Simulation summary

GGA-PBEsol run on Rb4Sn2Te9I (space group Cm), middle dopant pair (remark: doubtful) finished: pair association energy (negative favors association) = 0.122 eV
HSE06 run on Ag-Au-Sn compound Ag11AuSn4 (space group Pmmm), middle dopant pair (remark: doubtful: it includes the strain energy of another functional's geometry) finished: pair association energy (negative favors association) = -0.019 eV